Calculated properties

| crystal | symmetry | functional | volume of the conventional unit cell [Å³] | number of formula units Z | volume per atom [Å³] |
|---|---|---|---|---|---|
| YInSe3 | #36 | HSE06+D3 | 558.8 | 4 | 27.94 |